Simulation summary

r²SCAN with HSE06's shift run on amorphous Si69Sr31 oxide (remark: a learned potential made the glass) finished: computed Tauc gap = 6.153 eV, refractive index at 633 nm = 1.575